Ca3NbO5 (P1) was studied in r2SCAN meta-GGA, where its V/N equals 13 Å³ per atom.
Within MACE-MPA-0 (machine-learned potential), Ti4In3 (P6/mmm) is found to have a V/N of 19 Å³ per atom.
Pt6CrV (P4/mmm, no. 123) was studied in r2SCAN meta-GGA, where its V/N equals 15 Å³ per atom.
Within r2SCAN+U, CaWF6 (R-3) is found to have a V/N of 17 Å³ per atom.
Within r2SCAN meta-GGA, CdZnLa4As8 (I-42m, no. 121) (uniaxial strain ε = +1% along [100]) is found to have a V/N of 25 Å³ per atom.
Within GGA-PBEsol, HfTe (P-6m2) (at 8 GPa) is found to have a V/N of 21 Å³ per atom.
copper oxoselenite-II was studied in r2SCAN+U, where its V/N equals 13 Å³ per atom.
Cu2DySi2 (I4/mmm, no. 139) was studied in r2SCAN meta-GGA, where its V/N equals 15 Å³ per atom.